Ge2Ni3Pd3Si (space group Pm, no. 6) by DFT (PBEsol) → unit-cell volume 117.7 Å³, number of atoms in the cell 9